formula; symmetry; case; method; remark; result; expt.
lanthanum scandium oxide LaScO3; Imma; -; r2SCAN meta-GGA; -; "density 5.758 g/cm³; mean distance to the nearest neighbour 2.148 Å; lattice constant a 5.721 Å; lattice constant b 8.138 Å; lattice constant c 5.745 Å; mean distance from the Sc site to its 6 nearest neighbours 2.101 Å"; LaScO3 (perovskite, Pnma): density = 5.786 g/cm³ (from unit-cell volume)
Pb2Bi2AsPO10; P1; -; HSE06 hybrid DFT; -; "density 7.022 g/cm³; mean distance to the nearest neighbour 1.830 Å; lattice constant a 6.061 Å; lattice constant b 7.082 Å; lattice constant c 7.080 Å; mean distance from P to its 4 nearest neighbours 1.545 Å"; -
La2NiSi; Pmc21; -; r2SCAN+rVV10; -; "density 6.35 g/cm³; energy above competing phases 37 meV/atom; cohesive energy 5.11 eV/atom; states at Fermi level 0.55 per eV per atom"; -
manganese cobalt rhodium antimonide Mn2Co2RhSb2; P-4m2; -; r2SCAN meta-GGA; -; "density 8.63 g/cm³; energy above competing phases 56 meV/atom; cohesive energy 4.05 eV/atom; states at Fermi level 0.28 per eV per atom"; -
La0.61Al0.39OxNy glass (N/(N+O) = 0.49); -; -; r2SCAN+rVV10; a learned potential made the glass; density 5.36 g/cm³; -
Ag15P4S16Cl3; I-43d; -3% (110) biaxial strain; HSE06 hybrid DFT; -; "density 4.751 g/cm³; mean distance to the nearest neighbour 2.281 Å; shortest distance from Cl to its first shell of neighbours 2.608 Å; longest distance from Cl to its first shell of neighbours 2.676 Å; strain normal to the (110) plane 3.564 %"; -
ErFe2Ge2; I4/mmm; -; r2SCAN meta-GGA; -; "density 8.59 g/cm³; energy above competing phases -31 meV/atom; states at Fermi level 0.31 per eV per atom"; -
hafnium zirconium tin oxide HfZrSnO6; P-1; -; r2SCAN+rVV10; -; "density 7.63 g/cm³; energy above competing phases 30 meV/atom; cohesive energy 6.87 eV/atom"; -
intermetallic Rb2AuBi; Cmcm; -; r2SCAN+rVV10; -; "density 6.28 g/cm³; energy above competing phases -28 meV/atom; cohesive energy 2.49 eV/atom"; -
lanthanum palladium boride La2Pd6B; Fm-3m; -; r2SCAN meta-GGA; -; "density 9.80 g/cm³; energy above competing phases 22 meV/atom; cohesive energy 5.04 eV/atom; states at Fermi level 1.24 per eV per atom"; -
SnWO4; P21/m; -; r2SCAN+rVV10; -; "density 5.74 g/cm³; cohesive energy 5.85 eV/atom"; -
europium zinc silicide EuZn2Si2; I4/mmm; -; r2SCAN meta-GGA; -; density 6.19 g/cm³; -
intermetallic Rh3InBi2; P-6c2; -; rev-vdW-DF2; -; "density 11.17 g/cm³; energy above competing phases 86 meV/atom; states at Fermi level 0.56 per eV per atom"; -
amorphous Si77Y14Ta9 oxide; -; -; a learned potential; -; "density 3.045 g/cm³; number density 66.575 atoms/nm³; mean coordination of the cations 4.396"; -
non-crystalline Co88Zr12; -; -; r2SCAN meta-GGA; a learned potential made the glass; "density 8.534 g/cm³; formation energy 0.008 eV/atom"; -
RbSc(SO4)2; P-3m1; -; r2SCAN meta-GGA; -; density 2.80 g/cm³; -
CoGeO4; Cmmm; -; r2SCAN meta-GGA; -; "density 6.01 g/cm³; energy above competing phases 55 meV/atom; cohesive energy 4.74 eV/atom; states at Fermi level 0.08 per eV per atom"; -
TaB4; P63/mmc; -; r2SCAN meta-GGA; -; "density 8.536 g/cm³; mean distance to the nearest neighbour 1.836 Å; lattice constant a 2.973 Å; lattice constant c 11.40 Å; mean distance from the Ta site to its 8 nearest neighbours 2.369 Å"; -
intermetallic LuNiAl2; Cmcm; -; r2SCAN meta-GGA; -; "density 7.121 g/cm³; mean distance to the nearest neighbour 2.511 Å; lattice constant a 4.009 Å; lattice constant b 9.873 Å; lattice constant c 6.778 Å; mean distance from Lu to its 13 nearest neighbours 3.061 Å"; -
cobalt ruthenium nitride CoRuN2; I-42d; -; r2SCAN meta-GGA; -; "density 7.39 g/cm³; energy above competing phases 131 meV/atom; cohesive energy 5.03 eV/atom; states at Fermi level 0.45 per eV per atom"; -
Hf0.35Mg0.3Al0.26Ti0.09O1.57 glass; -; -; r2SCAN+rVV10; a learned potential made the glass; "density 5.900 g/cm³; Young's modulus 139.731 GPa; mean coordination of the cations 5.372; mean bond length 2.002 Å; formation energy -3.364 eV/atom"; -
intermetallic LaAg3Zn5; P4/mmm; NSP calculation; r2SCAN meta-GGA; -; "density 7.94 g/cm³; cohesive energy 2.37 eV/atom; states at Fermi level 0.357 per eV per atom"; -
intermetallic Li4CaMg8; I4/mmm; -; r2SCAN+rVV10; -; "density 1.48 g/cm³; energy above competing phases 30 meV/atom; cohesive energy 1.83 eV/atom; states at Fermi level 0.41 per eV per atom"; -
praseodymium cadmium oxide PrCd3O5; P-6m2; -; r2SCAN meta-GGA; -; "density 6.40 g/cm³; energy above competing phases 242 meV/atom; states at Fermi level 0.09 per eV per atom"; -